orthorhombic MgZrPd2 in #65 / r2SCAN meta-GGA / cell volume V (16 atoms) 276.2 Å³
ilmenite-type lithium metatantalate / SevenNet-0 (machine-learned potential) / unit cell volume (hexagonal axes) 346.2 Å³ / number of formula units Z 6
orthorhombic In4GaP4As in #44 / GFN1-xTB (tight binding) / volume of the unit cell 515.1 Å³ / number of atoms in the cell 20 / volume per atom 25.75 Å³
tetragonal Fe7Ir in #139 / MACE-MPA-0 (machine-learned potential) / unit-cell volume 198.1 Å³ / number of formula units Z 2 / volume per atom 12.38 Å³
rhombohedral magnesium silicon diphosphide (MgSiP2) in #166 / DFT (PBEsol) / cell volume (hexagonal axes, Z = 3) 196.6 Å³
triclinic AlIn3Ga6P10 in #1 / GFN1-xTB (tight binding) / unit cell volume 463.8 Å³ / number of formula units Z 1
tetragonal CoRuAu2 in #119 / DFT-LDA / unit cell volume (8 atoms) 115.1 Å³ / volume per atom 14.39 Å³
tetragonal Sc2MoIr5B2 in #127 / r2SCAN meta-GGA / unit-cell volume 275.8 Å³ / number of atoms in the cell 20